Q: What does DD-RSH-CAM give for the point defect Co_Mg in Mg₃Rb₄H₁₀ [Cmce] (site 4a at 0 0 0) (remark: further charges may be stable)?
A: The E(3+/+) - E_VBM is 1.34 eV, the E_CBM - E(3+/+) is 4.72 eV, the E(+/0) - E_VBM is 3.31 eV, the E_CBM - E(+/0) is 2.75 eV, the E(0/-) - E_VBM is 4.12 eV and the E_CBM - E(0/-) is 1.94 eV.

Q: What does DFT-HSE06 give for the point defect Ge_Se in Al₂GeSe [I4̄2d]?
A: The E(0/-) - E_VBM is 0.67 eV, the E_CBM - E(0/-) is 1.14 eV, the E(-/2-) - E_VBM is 1.04 eV and the E_CBM - E(-/2-) is 0.77 eV.

Task: estimate the DFT-HSE06 result for the point defect Vac_O in ordered Hf₀.₅Zr₀.₅O₂ [Pc] (an ordered alloy).
Answer: E(-/2-) - E_VBM 5.27 eV and E_CBM - E(-/2-) 0.31 eV

Task: estimate the DFT-HSE06 result for the point defect Vac_Ag in wurtz-kesterite SnCdAg₂S₄ (site 2a at 0.26 0.33 0.75) (remark: further charges may be stable).
Answer: E(0/-) - E_VBM 0.10 eV and E_CBM - E(0/-) 1.48 eV

Q: What does DFT-HSE06 give for the point defect Mo_Ta in CsTa₃O₁₂Se₂ [P3̄m1] (site 2d at 1/3 2/3 0.3) (remark: further charges may be stable)?
A: The E(+/2-) - E_VBM is 3.04 eV and the E_CBM - E(+/2-) is 1.10 eV.

Q: What does r2SCAN+rVV10 with HSE06 band edges give for Co on Sn's site in MgCdSn2As4 [I-4] (site 2d at 0 0.5 0.75)?
A: The E(+/0) - E_VBM is 0.11 eV, the E_CBM - E(+/0) is 0.73 eV, the E(0/-) - E_VBM is 0.41 eV, the E_CBM - E(0/-) is 0.43 eV, the E(-/2-) - E_VBM is 0.76 eV and the E_CBM - E(-/2-) is 0.08 eV.

Q: What does DFT-HSE06 give for the point defect Cl_S in olivine-type calcium thiosilicate (site 8d at 0.17 0.54 0.27)?
A: The E(+/0) - E_VBM is 2.81 eV, the E_CBM - E(+/0) is 1.44 eV, the E(0/-) - E_VBM is 3.06 eV and the E_CBM - E(0/-) is 1.19 eV.

Q: What does r2SCAN+rVV10 with HSE06 band edges give for the point defect F_S in ordered Sb₂Se₀.₇₅S₂.₂₅ [P1̄] (site 2i at 0.06 0.06 0.38) (remark: further charges may be stable)?
A: The E(+/-) - E_VBM is 1.21 eV and the E_CBM - E(+/-) is 0.47 eV.

Task: estimate the DD-RSH-CAM result for Mg on Al's site in AlN [P42/mnm] (remark: further charges may be stable).
Answer: E(0/-) - E_VBM 1.45 eV and E_CBM - E(0/-) 4.68 eV
As measured, AlN (P63mc) has a defect level above the valence band of 630 meV (for Mg, acceptor) and a defect level above the valence band of 510 meV, or 0.51 eV (for Mg, acceptor, approximate value, optical and electrical measurements).

Q: What does r2SCAN+rVV10 with HSE06 band edges give for the point defect Auᵢ in Au₂O₇Se₂ [Pba2]?
A: The E(+/0) - E_VBM is 2.26 eV, the E_CBM - E(+/0) is 0.73 eV, the E(0/-) - E_VBM is 2.68 eV and the E_CBM - E(0/-) is 0.32 eV.

Task: estimate the DD-RSH-CAM result for the point defect Hᵢ in wurtzite-derived WZn₃N₄.
Answer: E(+/-) - E_VBM 3.01 eV and E_CBM - E(+/-) 1.20 eV

Task: estimate the r2SCAN with HSE06 band edges result for the point defect Mg_Cd in CdHgMg₂S₄ [I4̄2m] (remark: further charges may be stable).
Answer: E(2+/0) - E_VBM 0.05 eV and E_CBM - E(2+/0) 2.54 eV